Calculated properties

With GGA-PBE, we obtain for cubic Cu2MnIn in Fm-3m a magnetic moment of 0.94 μB per atom. Experimentally, Cu2MnIn (Fm-3m) has a saturation moment per atom of 0.988 μB (Heusler, 0 K).